SG4 gives Ag₂InGa (No. 123) a cell volume V (4 atoms) of 72.75 Å³ and a volume per atom of 18.19 Å³.
DFT (PBE) predicts that PbAs₂O₆ (No. 162) has a cell volume V of 119.2 Å³ and a number of formula units Z of 1.
Stillinger-Weber (force field) predicts that cinnabar-type cadmium telluride has a cell volume V (Z = 3) of 192.3 Å³.
DFT-LDA predicts that H₄SnN₂F₂ (No. 12) has a cell volume V (18 atoms) of 156.8 Å³.
r2SCAN+rVV10 predicts that CsRbPdC₂ (No. 156) has a cell volume V of 136.7 Å³ and a number of atoms in the cell of 5.
PET-OMAD-S (machine-learned potential) gives GaAl6P2As5 (Imm2) a cell volume V (28 atoms) of 619.6 Å³.
vdW-DF-cx gives Al₂SeS (No. 160) a cell volume V (hexagonal axes) of 277.8 Å³ and a number of formula units Z of 3.
DFT (PBE) predicts that TaNbN (No. 156) has a cell volume V (Z = 1) of 41.03 Å³ and a volume per atom of 13.68 Å³.
DFT (r2SCAN) gives CaMg3Ga (P21/m) a cell volume V (10 atoms) of 246.6 Å³ and a volume per atom of 24.66 Å³.
HISS predicts that BaMgCu₂Si₂ (No. 164) has a cell volume V (6 atoms) of 117.9 Å³.
PET-OMAD-S (machine-learned potential) gives Ga₂PAs (No. 8) a cell volume V of 512.5 Å³ and a number of formula units Z of 6.
BEEF-vdW gives SrSmTl₂ (No. 123) a cell volume V (Z = 1) of 128.2 Å³.